First-principles data

At the r2SCAN+rVV10 level, Na$_2$ZnBr$_4$ (space group Pnma) shows an elastic constant C$_{44}$ of 8.4 GPa, an elastic constant C$_{55}$ of 8.5 GPa and an elastic constant C$_{66}$ of 6.7 GPa.
According to r2SCAN+rVV10 and r2SCAN, Zr$_2$Se$_3$S$_3$ (space group Pm) has an elastic constant C$_{11}$ of 90.6 GPa, an elastic constant C$_{12}$ of 22.4 GPa, an elastic constant C$_{13}$ of 13.5 GPa, an elastic constant C$_{22}$ of 138 GPa, an elastic constant C$_{23}$ of 15.7 GPa and an elastic constant C$_{33}$ of 45.3 GPa.
According to r2SCAN+U, Zn$_2$TaMoO$_6$ (space group P2$_1$/m) has a K$_0$ of 198 GPa.
At the the relaxation of a second structure type (r2SCAN+rVV10) level, HgBeTe2 (space group I-42d, no. 122) shows an uncorrected DFT energy gap of the phase isostructural with α-NaFeO$_2$ of 0.00 eV.